Simulation summary

At the r²SCAN level, CaRhF6 in R-3 shows a volume of the conventional unit cell (hexagonal axes) of 349.7 Å³ and a number of formula units Z of 3.
At the BEEF-vdW level, BaSrMgHgN in Pmmm shows a volume of the conventional unit cell (Z = 3) of 410.0 Å³.
At the optPBE-vdW level, AlCo4Mn2Sn in No. 166 shows a volume of the conventional unit cell (hexagonal axes, Z = 3) of 301.6 Å³.
According to r²SCAN, Nb5Se2 in No. 139 has a volume of the conventional unit cell of 271.7 Å³, a number of formula units Z of 2 and a volume per atom of 19.41 Å³.
At the rSCAN level, InPt4Sr in No. 216 shows a volume of the conventional unit cell (24 atoms) of 455.0 Å³ and a volume per atom of 18.96 Å³.
At the MS0 level, NbSbTi in No. 129 shows a volume of the conventional unit cell (6 atoms) of 110.6 Å³ and a volume per atom of 18.44 Å³.
According to PBE, BNiZn in No. 31 has a volume of the conventional unit cell of 65.30 Å³ and a number of atoms in the cell of 6.
According to PBE, Ta5Ir2B12 in R3m has a volume of the conventional unit cell (hexagonal axes) of 558.6 Å³ and a number of formula units Z of 3.
According to r²SCAN, BiCu4In4Sb3 in No. 215 has a volume of the conventional unit cell (12 atoms) of 270.4 Å³ and a volume per atom of 22.53 Å³.
According to PBEsol, Ba2F2GaGe3 in No. 115 has a volume of the conventional unit cell (Z = 1) of 173.0 Å³ and a volume per atom of 21.62 Å³.
According to HSE06, Li7Ni2 in No. 162 has a volume of the conventional unit cell of 131.0 Å³ and a number of formula units Z of 1.
According to rVV10, Te2O3F2 in P-1 has a volume of the conventional unit cell (Z = 2) of 203.7 Å³.
At the r²SCAN level, ordered In0.125Ga0.375Al0.5N in No. 8 shows a volume of the conventional unit cell of 364.3 Å³ and a number of atoms in the cell of 32.
According to SCAN+rVV10, AgAu2Zn in No. 65 has a volume of the conventional unit cell of 128.9 Å³, a number of formula units Z of 2 and a volume per atom of 16.11 Å³.
According to r²SCAN, barium digermanide in No. 212 has a volume of the conventional unit cell of 334.9 Å³ and a number of formula units Z of 4.
At the r2SCAN+rVV10 level, In8Sb16Sn4TcZn3 in No. 115 shows a volume of the conventional unit cell (Z = 1) of 1052 Å³.
According to LDA, zircon-type BO4Ta has a volume of the conventional unit cell (Z = 4) of 206.6 Å³.
At the r²SCAN level, Ba2CoMn2NiP4 in No. 21 shows a volume of the conventional unit cell (Z = 2) of 360.4 Å³.
According to r²SCAN, Au5Si3 in No. 30 has a volume of the conventional unit cell of 293.6 Å³ and a number of atoms in the cell of 16.
At the r²SCAN level, CsI3Ta in No. 194 shows a volume of the conventional unit cell of 390.2 Å³, a number of atoms in the cell of 10 and a volume per atom of 39.02 Å³.
At the MACE-MPA-0 (machine-learned potential) level, alpha-cristobalite silicon dioxide in No. 92 shows a volume of the conventional unit cell of 186.1 Å³ and a number of atoms in the cell of 12.
According to PBEsol, IrPb4 in No. 125 has a volume of the conventional unit cell (10 atoms) of 257.3 Å³.
At the vdW-DF2 level, monazite-type europium(III) phosphate shows a volume of the conventional unit cell (24 atoms) of 309.6 Å³.
At the r²SCAN level, PdPtZn6 in No. 123 shows a volume of the conventional unit cell of 111.4 Å³, a number of atoms in the cell of 8 and a volume per atom of 13.93 Å³.